compound; symmetry; case; method; transition level (0/2-) above Ev [eV]; transition level (0/2-) below Ec [eV]
ZrSnF6; P2/c, monoclinic; Sn-on-Zr antisite defect; DD-RSH-CAM; 3.82; 2.75